Calculated properties

Calculations on Nb$_3$Cu$_2$N (P4$_1$32) with r2SCAN yield a volume of the unit cell (24 atoms) of 326.9 Å³.

With r2SCAN, we obtain for Ca$_3$BN$_3$ (P6$_3$/m) a unit cell volume of 197.0 Å³ and a number of formula units Z of 2.

With PET-OMat-S (machine-learned potential), we obtain for Rh$_3$In (Pm-3m) a unit cell volume of 61.99 Å³ and a number of atoms in the cell of 4.

With MACE-MPA-0 (machine-learned potential), we obtain for Co$_2$Rh$_4$Ni$_5$ (P-1) a unit cell volume of 136.1 Å³, a number of formula units Z of 1 and a volume per atom of 12.37 Å³.

With r2SCAN, we obtain for Ag$_3$Co(CN)$_6$ (C2/m) a volume of the conventional unit cell (32 atoms) of 531.2 Å³.

With PET-OMat-S (machine-learned potential), we obtain for UPTe (I4/mmm) a cell volume V of 279.2 Å³, a number of formula units Z of 4 and a volume per atom of 23.27 Å³.

With PBEsol, we obtain for Ti$_3$Cu$_4$ (I4/mmm) a volume of the unit cell (Z = 2) of 187.8 Å³.

Calculations on BaFe$_2$N$_2$O$_8$ (P1) with PBE+U yield a unit cell volume (13 atoms) of 149.9 Å³.

Calculations on Cu$_2$ZnSnS$_4$ (Ama2) with PET-OMat-S (machine-learned potential) yield a unit cell volume of 657.0 Å³ and a number of formula units Z of 4.

Calculations on CoTiMoS$_6$ (R3m) with r²SCAN+rVV10 yield a unit cell volume (hexagonal axes, 54 atoms) of 948.8 Å³.

Calculations on C11b Cr2Al (I4/mmm) with PBEsol yield a conventional cell volume (Z = 2) of 73.17 Å³ and a volume per atom of 12.20 Å³.

Calculations on SrAgBi (F-43m) with r²SCAN+D3(BJ) yield a conventional cell volume (Z = 4) of 358.2 Å³.